First-principles data

When tetragonal Mn₂FeCo₂IrAl₂ (space group P4̄m2) is calculated with r2SCAN, the distance to the convex hull is 129 meV atom⁻¹, the cohesive energy is 4.73 eV per atom, the N(EF) is 0.46 per eV per atom, the unenhanced Sommerfeld coefficient γ is 8.72 mJ/(mol K²), the density is 8.86 g/cc and the formation enthalpy with spin-orbit coupling is -0.371 eV per atom.